Calculated properties

We ran OFR2 on YAu₂As₂ (space group P-3m1) and found that its unit cell volume (Z = 1) is 105.3 Å³ and its volume per atom is 21.07 Å³.
When La₂Rh₆B (space group Fm-3m) is calculated with DFT (PBEsol), the volume of the unit cell (36 atoms) is 565.9 Å³.
When Zn₂SSe (space group P-4m2) is calculated with PBE+D3, the unit cell volume is 84.28 Å³ and the number of formula units Z is 1.
When Ge₆C₅ (space group C2/m) is calculated with MACE-MPA-0 (machine-learned potential), the unit cell volume is 278.9 Å³, the number of atoms in the cell is 22 and the volume per atom is 12.68 Å³.
We ran PBE+D3 on rock-salt LiBr (space group Fm-3m) and found that its unit cell volume is 160.6 Å³ and its number of formula units Z is 4.
We ran EAM (force field) on Ta₂MoNi (space group P4/mmm) and found that its volume of the conventional unit cell is 61.94 Å³ and its number of formula units Z is 1.
When FeSiO4 (space group I-4) is calculated with r²SCAN+U, the unit cell volume (Z = 2) is 172.9 Å³.
When Co₆PtPd (space group P4/mmm) is calculated with EAM (force field), the conventional cell volume is 96.52 Å³ and the number of formula units Z is 1.
When EuICl (space group Pnma) is calculated with r²SCAN+rVV10, the cell volume is 354.0 Å³ and the number of formula units Z is 4.
We ran DFT (r2SCAN) on TiAg₇ (space group Fm-3m) and found that its unit-cell volume (32 atoms) is 560.3 Å³.
We ran r²SCAN+rVV10 on Ga3Al2O6(AsO4) (space group R-3) and found that its unit cell volume (hexagonal axes, 96 atoms) is 958.1 Å³ and its volume per atom is 9.980 Å³.
We ran SG4 on CuZnIn (space group F-43m) and found that its volume of the unit cell (Z = 4) is 212.8 Å³ and its volume per atom is 17.74 Å³.
We ran DFT (r2SCAN) on Cd3S2Te (space group P3m1) and found that its cell volume is 170.6 Å³ and its number of formula units Z is 1.
We ran DFT (r2SCAN) on CsCl-type MgRh (space group Pm-3m) and found that its volume of the conventional unit cell (Z = 1) is 29.52 Å³ and its volume per atom is 14.76 Å³.
When Mg3SeTe2 (space group P3m1) is calculated with PET-OMAD-S (machine-learned potential), the conventional cell volume (Z = 1) is 184.8 Å³ and the volume per atom is 30.81 Å³.
When LaIr3Al2 (space group P6/mmm) is calculated with DFT (PBE), the unit cell volume is 107.0 Å³ and the number of formula units Z is 1.